Simulation summary

Calculations on YTa3Al8 in R3m with LDA yield a unit cell volume (hexagonal axes, 36 atoms) of 581.0 Å³.

Calculations on Hf3BN in R3m with r²SCAN yield a unit cell volume (hexagonal axes, 15 atoms) of 226.5 Å³ and a volume per atom of 15.10 Å³.

Calculations on FeNi2O4 in Fd-3m with PET-OMat-S (machine-learned potential) yield a unit cell volume of 585.3 Å³ and a number of atoms in the cell of 56.

Calculations on GaIn3N4 in Pm with PBE yield a unit cell volume (8 atoms) of 119.5 Å³.

With r²SCAN+rVV10, we obtain for Hg5O2F5 in C2/m a unit cell volume of 356.9 Å³, a number of formula units Z of 2 and a volume per atom of 14.87 Å³.

Calculations on Ga2IrO6 in C2 with r²SCAN yield a unit cell volume (Z = 6) of 550.3 Å³ and a volume per atom of 10.19 Å³.

Calculations on HgZnSe2 in P63mc with PET-OMat-S (machine-learned potential) yield a unit cell volume (8 atoms) of 216.7 Å³.

With PET-MAD-S 1.6 (machine-learned potential), we obtain for zinc hexafluorotitanate in R-3 a unit cell volume (hexagonal axes) of 310.1 Å³ and a number of formula units Z of 3.

With MACE-MPA-0 (machine-learned potential), we obtain for Cu2GaScS4 in I-42m a unit cell volume of 324.9 Å³, a number of atoms in the cell of 16 and a volume per atom of 20.31 Å³.

With PBEsol, we obtain for La2AsTe in R-3m a unit cell volume (hexagonal axes, 12 atoms) of 366.4 Å³.

With rVV10, we obtain for 2H-WTe2 in P63/mmc a unit cell volume (6 atoms) of 159.7 Å³ and a volume per atom of 26.62 Å³.

With CHGNet 0.3.0 (machine-learned potential), we obtain for ZrBeSi in P63/mmc a unit cell volume of 89.00 Å³ and a number of formula units Z of 2.

With MACE-MPA-0 (machine-learned potential), we obtain for BaRhBiO6 in P-31c a unit cell volume (18 atoms) of 309.9 Å³.

Calculations on tau-MnAl in P4/mmm with PBEsol yield a unit cell volume (Z = 1) of 25.49 Å³.

Calculations on Ba2BiCl in R-3m with SCAN+rVV10 yield a unit cell volume (hexagonal axes) of 472.0 Å³, a number of formula units Z of 3 and a volume per atom of 39.33 Å³.

With PBE+D3(BJ), we obtain for FeOCl-type hafnium nitride chloride a unit cell volume of 114.9 Å³ and a number of atoms in the cell of 6.

Calculations on Mn2Au4Pd3 in C2/m with PBEsol (remark: not the ground state) yield a unit cell volume (18 atoms) of 278.3 Å³ and a volume per atom of 15.46 Å³.

With PET-MAD-S 1.6 (machine-learned potential), we obtain for V3Mo3Si2 in R32 a unit cell volume (hexagonal axes, Z = 3) of 326.0 Å³ and a volume per atom of 13.58 Å³.

Calculations on SrCu3Al2 in P6/mmm with MS-PBEl yield a unit cell volume of 104.3 Å³ and a number of atoms in the cell of 6.

Calculations on KNa3H4 in I4/mmm with r²SCAN yield a unit cell volume of 259.2 Å³ and a number of formula units Z of 2.

With r²SCAN, we obtain for Rb2PbNpO6 in Fm-3m a unit cell volume (40 atoms) of 619.2 Å³.

Calculations on WMoS2Se2 in Pm with GFN1-xTB (tight binding) yield a unit cell volume of 219.0 Å³, a number of formula units Z of 2 and a volume per atom of 18.25 Å³.

With vdW-DF-cx, we obtain for TiAl3O6 in R3 a unit cell volume (hexagonal axes) of 276.1 Å³, a number of atoms in the cell of 30 and a volume per atom of 9.203 Å³.

With LDA, we obtain for MgCd3SeSTe2 in Pm a unit cell volume of 227.7 Å³ and a number of formula units Z of 1.

Calculations on TiSi2O6 in Fdd2 with r²SCAN yield a unit cell volume of 1225 Å³ and a number of formula units Z of 8.

Calculations on Rb3Mn2Br7 in I4/mmm with HSE06 (remark: not the ground state) yield a unit cell volume (24 atoms) of 807.3 Å³.

With r²SCAN, we obtain for BaIn6AlGa in P4mm a unit cell volume (9 atoms) of 238.1 Å³ and a volume per atom of 26.46 Å³.

With HSE06, we obtain for Ca4Sn2S3O5 in Pm a unit cell volume of 244.3 Å³ and a number of formula units Z of 1.

Calculations on Sn2ZrTiO6 in R3m with MACE-MPA-0 (machine-learned potential) yield a unit cell volume (hexagonal axes, 30 atoms) of 430.7 Å³.

Calculations on CuPt2CoAl4 in Cmmm with PBEsol yield a unit cell volume (16 atoms) of 212.3 Å³.

Calculations on Zr3Nb4Zn in P4/mmm with r²SCAN yield a unit cell volume (Z = 1) of 154.9 Å³.

With r²SCAN+rVV10, we obtain for C10H20N2O6 in P21/c a unit cell volume of 639.9 Å³ and a number of formula units Z of 2.